Simulation summary

crystal & space group & case & functional & result \\
\hline
IrI2Br & C2/m & 193Ir Mössbauer spectroscopy & r2SCAN+rVV10 & isomeric shift of iridium referred to Ir metal -1.53 mm/s \\
HfZrIrPd & F-43m & 193Ir Mössbauer spectrum & DFT (r2SCAN) & isomeric shift of iridium referred to Ir metal 2.11 mm/s; Ir quadrupole splitting 0.00 mm/s \\
La$_{2}$MnIr$_{2}$ & Immm & 193Ir Mössbauer spectrum & DFT (r2SCAN) & isomeric shift of iridium referred to Ir metal 1.84 mm/s \\
Rh$_{5}$Ir$_{2}$Pt$_{5}$ & C2/m & 193Ir Mössbauer spectrum & DFT (r2SCAN) & isomeric shift of iridium referred to Ir metal -0.13 mm/s \\
Sc$_{11}$Ir$_{4}$Sn$_{9}$ & Cmmm & 193Ir Mössbauer spectrum & DFT (r2SCAN) & isomeric shift of iridium referred to Ir metal 1.13 mm/s \\
NaAg2IrCl6 & R-3 & 193Ir Mössbauer spectroscopy & DFT (r2SCAN) & isomeric shift of iridium referred to Ir metal -2.00 mm/s \\
Y$_{6}$IrTe$_{2}$ & P-62m & 193Ir Mössbauer spectrum & r2SCAN+rVV10 & isomeric shift of iridium referred to Ir metal 2.34 mm/s \\
RhIrCuSn & F-43m & 193Ir Mössbauer spectrum & DFT (r2SCAN) & isomeric shift of iridium referred to Ir metal -1.39 mm/s; Ir quadrupole splitting 0.00 mm/s \\
Fe$_{2}$IrPt$_{5}$ & Pbam & 193Ir Mössbauer spectrum & DFT (r2SCAN) & isomeric shift of iridium referred to Ir metal -0.21 mm/s \\
NbFeCoIr & Pmmm & 193Ir Mössbauer spectrum & DFT (r2SCAN) & isomeric shift of iridium referred to Ir metal 1.38 mm/s \\
Sc$_{2}$IrPd$_{3}$Sn$_{4}$ & P-4m2 & 193Ir Mössbauer spectrum & DFT (r2SCAN) & isomeric shift of iridium referred to Ir metal -0.61 mm/s \\
FeRuIrGe & F-43m & 193Ir Mössbauer spectrum & DFT (r2SCAN) & isomeric shift of iridium referred to Ir metal -0.82 mm/s; Ir quadrupole splitting 0.00 mm/s \\